| crystal | space group | method | result |
|---|---|---|---|
| Ti2NiOsSb2 | I-42d | r2SCAN meta-GGA | occupation n_5s per Sb atom 1.5; centre of gravity of the occupied Sb 5s states with respect to the top of the valence band -10.26 eV; occupation n_5p per Sb atom 3.7; centre of gravity of the occupied Sb 5p states with respect to the top of the valence band -3.79 eV |
| monoclinic ordered Ba0.75Sr0.25MgF4 | Cm, no. 8 | r2SCAN meta-GGA | occupation n_5p per Ba atom 5.9; centre of gravity of the occupied Ba 5p states with respect to the top of the valence band -8.27 eV; occupation n_2p per F atom 5.8; centre of gravity of the occupied F 2p states with respect to the top of the valence band -1.17 eV |
| trigonal TlBiHgF6 (thallium bismuth mercury fluoride) | P-31c, no. 163 | r2SCAN meta-GGA | occupation n_6s per Tl atom 1.9; centre of gravity of the occupied Tl 6s states with respect to the top of the valence band -2.00 eV; occupation n_6p per Tl atom 0.3; centre of gravity of the occupied Tl 6p states with respect to the top of the valence band -3.04 eV; occupation n_6s per Bi atom 1.9; centre of gravity of the occupied Bi 6s states with respect to the top of the valence band -7.66 eV |
| tetragonal Sc2MgAu intermetallic | P4/mmm, no. 123 | r2SCAN meta-GGA | occupation n_3d per Sc atom 2.0; centroid of the occupied Sc 3d PDOS (E_F = 0) -1.62 eV; occupation n_5d per Au atom 9.6; centroid of the occupied Au 5d PDOS (E_F = 0) -5.25 eV |
| monoclinic Fe3RhSb8 (iron rhodium antimonide) | P2/m, no. 10 | r2SCAN meta-GGA | occupation n_3d per Fe atom 6.9; centroid of the occupied Fe 3d PDOS (E_F = 0) -2.08 eV; occupation n_4d per Rh atom 8.5; centroid of the occupied Rh 4d PDOS (E_F = 0) -2.84 eV; occupation n_5s per Sb atom 1.7; centroid of the occupied Sb 5s PDOS (E_F = 0) -9.40 eV |
| orthorhombic La3Rh2Ag2Si4 (lanthanum rhodium silver silicide) | Immm, no. 71 | r2SCAN meta-GGA | occupation n_4d per Ag atom 9.7; centroid of the occupied Ag 4d PDOS (E_F = 0) -5.69 eV; occupation n_3p per Si atom 2.9; centroid of the occupied Si 3p PDOS (E_F = 0) -2.99 eV |
| tetragonal Sc3TiIn4 intermetallic | P4/mmm, no. 123 | r2SCAN meta-GGA | occupation n_5p per In atom 2.5; centroid of the occupied In 5p PDOS (E_F = 0) -2.74 eV |
| La3Co2Ni7 | R-3m | r2SCAN meta-GGA | occupation n_3d per Ni atom 8.8; centroid of the occupied Ni 3d PDOS (E_F = 0) -1.97 eV |
| cubic samarium gallium garnet (Sm3Ga5O12) | Ia-3d, no. 230 | r2SCAN meta-GGA | occupation n_2p per O atom 4.9; centre of gravity of the occupied O 2p states with respect to the top of the valence band -1.71 eV |
| YMg4Pt | Pmma | r2SCAN meta-GGA | occupation n_4d per Y atom 2.5; centroid of the occupied Y 4d PDOS (E_F = 0) -1.47 eV; occupation n_5d per Pt atom 9.4; centroid of the occupied Pt 5d PDOS (E_F = 0) -3.59 eV |
| tetragonal ZrRh2Pd intermetallic | P4/mmm, no. 123 | r2SCAN meta-GGA | occupation n_4d per Zr atom 2.9; centroid of the occupied Zr 4d PDOS (E_F = 0) -2.91 eV; occupation n_4d per Rh atom 8.3; centroid of the occupied Rh 4d PDOS (E_F = 0) -2.47 eV; occupation n_4d per Pd atom 9.1; centroid of the occupied Pd 4d PDOS (E_F = 0) -3.51 eV |
| tetragonal CaLa2Cu intermetallic | P4mm, no. 99 | r2SCAN meta-GGA | occupation n_5d per La atom 2.5; centroid of the occupied La 5d PDOS (E_F = 0) -1.03 eV; occupation n_4f per La atom 0.1; centroid of the occupied La 4f PDOS (E_F = 0) -0.81 eV; occupation n_3d per Cu atom 9.8; centroid of the occupied Cu 3d PDOS (E_F = 0) -2.94 eV |
| rhombohedral germanium phosphide (GeP) | R-3m, no. 166 | r²SCAN+rVV10 | occupation n_4s per Ge atom 1.3; centroid of the occupied Ge 4s PDOS (E_F = 0) -10.35 eV; occupation n_4p per Ge atom 2.5; occupation n_3p per P atom 3.5; centroid of the occupied P 3p PDOS (E_F = 0) -4.00 eV |
| orthorhombic Y3Rh3Zn intermetallic | Cmcm, no. 63 | r2SCAN meta-GGA | occupation n_4d per Y atom 2.0; centroid of the occupied Y 4d PDOS (E_F = 0) -2.30 eV; occupation n_4d per Rh atom 8.5; centroid of the occupied Rh 4d PDOS (E_F = 0) -2.38 eV; occupation n_3d per Zn atom 9.9; centroid of the occupied Zn 3d PDOS (E_F = 0) -7.18 eV |
| tetragonal Ca2RhPd3Sb4 (calcium rhodium palladium antimonide) | P-4m2, no. 115 | r2SCAN meta-GGA | occupation n_4d per Rh atom 8.6; centroid of the occupied Rh 4d PDOS (E_F = 0) -2.36 eV; occupation n_4d per Pd atom 9.4; centroid of the occupied Pd 4d PDOS (E_F = 0) -3.54 eV; occupation n_5s per Sb atom 1.7; centroid of the occupied Sb 5s PDOS (E_F = 0) -9.83 eV |
| monoclinic CsVP2O7 | P21/c, no. 14 | r²SCAN+U | occupation n_2p per O atom 5.0; centre of gravity of the occupied O 2p states with respect to the top of the valence band -4.49 eV |
| hexagonal Rh6In3Sn2B2 (rhodium indium tin boride) | P-62m, no. 189 | r2SCAN meta-GGA | occupation n_4d per Rh atom 8.3; centroid of the occupied Rh 4d PDOS (E_F = 0) -2.60 eV; occupation n_5s per In atom 1.1; centroid of the occupied In 5s PDOS (E_F = 0) -5.74 eV; occupation n_5p per In atom 1.9; centroid of the occupied In 5p PDOS (E_F = 0) -3.69 eV |
| Fe3NiP8 | P2/m | r2SCAN meta-GGA | occupation n_3d per Fe atom 7.0; centroid of the occupied Fe 3d PDOS (E_F = 0) -2.25 eV; occupation n_3d per Ni atom 8.7; centroid of the occupied Ni 3d PDOS (E_F = 0) -3.39 eV; occupation n_3p per P atom 3.4; centroid of the occupied P 3p PDOS (E_F = 0) -4.49 eV |
| monoclinic PbCeI6 (lead cerium iodide) | C2/c, no. 15 | r²SCAN+rVV10 | occupation n_5p per I atom 5.2; centre of gravity of the occupied I 5p states with respect to the top of the valence band -1.37 eV |
| tetragonal LaNiRhSbP | P4/nmm, no. 129 | r2SCAN meta-GGA | occupation n_5d per La atom 2.3; centroid of the occupied La 5d PDOS (E_F = 0) -3.35 eV; occupation n_4f per La atom 0.2; centroid of the occupied La 4f PDOS (E_F = 0) -2.29 eV; occupation n_3d per Ni atom 8.8; centroid of the occupied Ni 3d PDOS (E_F = 0) -2.56 eV |
| monoclinic Ag2HgIrF8 (silver mercury iridium fluoride) | P2/m, no. 10 | r2SCAN meta-GGA | occupation n_4d per Ag atom 9.9; centre of gravity of the occupied Ag 4d states with respect to the top of the valence band -1.28 eV; occupation n_5d per Hg atom 9.8; centre of gravity of the occupied Hg 5d states with respect to the top of the valence band -5.88 eV; occupation n_5d per Ir atom 6.5; centre of gravity of the occupied Ir 5d states with respect to the top of the valence band -3.47 eV |
| MnRhPt2 | P4/mmm | r2SCAN meta-GGA | occupation n_3d per Mn atom 5.5; centroid of the occupied Mn 3d PDOS (E_F = 0) -2.91 eV; occupation n_4d per Rh atom 8.3; centroid of the occupied Rh 4d PDOS (E_F = 0) -2.55 eV; occupation n_5d per Pt atom 8.9; centroid of the occupied Pt 5d PDOS (E_F = 0) -3.71 eV |
| cubic PaRu3 intermetallic | Pm-3m, no. 221 | r2SCAN meta-GGA | occupation n_6d per Pa atom 3.1; centroid of the occupied Pa 6d PDOS (E_F = 0) -3.04 eV; occupation n_5f per Pa atom 1.8; centroid of the occupied Pa 5f PDOS (E_F = 0) -1.60 eV; occupation n_4d per Ru atom 7.1; centroid of the occupied Ru 4d PDOS (E_F = 0) -2.29 eV |
| orthorhombic Mg2CuGa3 intermetallic | Pmm2, no. 25 | r2SCAN meta-GGA | occupation n_3d per Cu atom 9.8; centroid of the occupied Cu 3d PDOS (E_F = 0) -3.56 eV; occupation n_4s per Ga atom 1.3; centroid of the occupied Ga 4s PDOS (E_F = 0) -6.76 eV; occupation n_4p per Ga atom 2.7; centroid of the occupied Ga 4p PDOS (E_F = 0) -3.50 eV |
| triclinic C15H15NSe2 | P-1, no. 2 | r²SCAN+rVV10 | occupation n_4p per Se atom 3.9; centre of gravity of the occupied Se 4p states with respect to the top of the valence band -1.90 eV |
| orthorhombic BaLa2CrN4 (barium lanthanum chromium nitride) | Cmcm, no. 63 | r2SCAN meta-GGA | occupation n_5p per Ba atom 5.9; centroid of the occupied Ba 5p PDOS (E_F = 0) -13.60 eV; occupation n_5d per La atom 1.5; centroid of the occupied La 5d PDOS (E_F = 0) -2.84 eV; occupation n_4f per La atom 0.2; centroid of the occupied La 4f PDOS (E_F = 0) -2.25 eV |
| orthorhombic Rb2Rh3Se4 (rubidium rhodium selenide) | Fmmm, no. 69 | r²SCAN+rVV10 | occupation n_4p per Rb atom 6.0; centre of gravity of the occupied Rb 4p states with respect to the top of the valence band -11.34 eV; occupation n_4d per Rh atom 8.1; centre of gravity of the occupied Rh 4d states with respect to the top of the valence band -2.24 eV; occupation n_4p per Se atom 4.5; centre of gravity of the occupied Se 4p states with respect to the top of the valence band -3.41 eV |
| monoclinic C14H10N2Se | C2/c, no. 15 | r²SCAN+rVV10 | occupation n_4p per Se atom 3.7; centre of gravity of the occupied Se 4p states with respect to the top of the valence band -2.56 eV |
| orthorhombic Na2MnBr2Cl2 | Cmmm, no. 65 | r²SCAN+U+rVV10 | occupation n_3d per Mn atom 5.2; centre of gravity of the occupied Mn 3d states with respect to the top of the valence band -3.14 eV; occupation n_4p per Br atom 5.6; centre of gravity of the occupied Br 4p states with respect to the top of the valence band -1.98 eV; occupation n_3p per Cl atom 5.7; centre of gravity of the occupied Cl 3p states with respect to the top of the valence band -2.54 eV |
| orthorhombic CoPd intermetallic | Pmma, no. 51 | r2SCAN meta-GGA | occupation n_3d per Co atom 7.6; centroid of the occupied Co 3d PDOS (E_F = 0) -2.90 eV; occupation n_4d per Pd atom 9.3; centroid of the occupied Pd 4d PDOS (E_F = 0) -3.50 eV |
| Na2MnV2Se6 | C2/m | r2SCAN meta-GGA | occupation n_3d per Mn atom 5.3; centroid of the occupied Mn 3d PDOS (E_F = 0) -3.69 eV; occupation n_3d per V atom 3.7; centroid of the occupied V 3d PDOS (E_F = 0) -1.80 eV; occupation n_4p per Se atom 4.7; centroid of the occupied Se 4p PDOS (E_F = 0) -3.01 eV |
| monoclinic Ba2SrYSe4 (barium strontium yttrium selenide) | P2/m, no. 10 | r²SCAN+rVV10 | occupation n_5p per Ba atom 6.0; centroid of the occupied Ba 5p PDOS (E_F = 0) -14.54 eV; occupation n_4d per Y atom 1.9; occupation n_4p per Se atom 5.2; centroid of the occupied Se 4p PDOS (E_F = 0) -4.02 eV |